DFT results

- Pa5SiSb3 (#193): r²SCAN+rVV10 mass per unit volume 11.63 g/cm³, cohesion energy 5.89 eV per atom, total DOS at the Fermi energy 1.376 per eV per atom
- LiAcTi2O6 (#25): r²SCAN+rVV10 mass per unit volume 5.87 g/cm³, energy above the convex hull of competing phases 39 meV atom⁻¹, cohesion energy 6.62 eV per atom